We ran r²SCAN+U on BaCrF5 in P2_12_12_1, no. 19 (at 600 K) and found that its cubic forces at classical thermal displacements percent of harmonic is 27, its four phonon percent of heat carrying phonons scattering is 19 and its tunnelling percent of conductivity is 50.
When NbOI2 in C2, no. 5 (at 600 K) is calculated with r²SCAN+rVV10, the cubic forces at classical thermal displacements percent of harmonic is 25, the four phonon percent of heat carrying phonons scattering is 16 and the tunnelling percent of conductivity is 3.
When NiMn2Ti3(PO4)6 in R3 (at 600 K) is calculated with r²SCAN+U, the cubic forces at classical thermal displacements percent of harmonic is 19, the four phonon percent of heat carrying phonons scattering is 25 and the tunnelling percent of conductivity is 60.
We ran r²SCAN+U on Fe2ZrO5 in Cmcm, no. 63 (at 300 K) and found that its cubic forces at classical thermal displacements percent of harmonic is 15, its four phonon percent of heat carrying phonons scattering is 10 and its tunnelling percent of conductivity is 9.
We ran r²SCAN+rVV10 on ZrCl3 in C2/m, no. 12 (at 300 K) and found that its cubic forces at classical thermal displacements percent of harmonic is 19, its four phonon percent of heat carrying phonons scattering is 14 and its tunnelling percent of conductivity is 5.
When MnAl2SeS3 in P1, no. 1 (at 300 K) is calculated with r2SCAN, the cubic forces at classical thermal displacements percent of harmonic is 18, the four phonon percent of heat carrying phonons scattering is 7 and the tunnelling percent of conductivity is 1.
When ordered Hf0.25Ti0.75O2 in P-1, no. 2 (at 300 K) is calculated with r2SCAN, the cubic forces at classical thermal displacements percent of harmonic is 12, the four phonon percent of heat carrying phonons scattering is 10 and the tunnelling percent of conductivity is 23.
When ordered Ga0.5Al0.5N in P3m1, no. 156 (at 600 K) is calculated with r2SCAN, the cubic forces at classical thermal displacements percent of harmonic is 18, the four phonon percent of heat carrying phonons scattering is 6 and the tunnelling percent of conductivity is 0.00.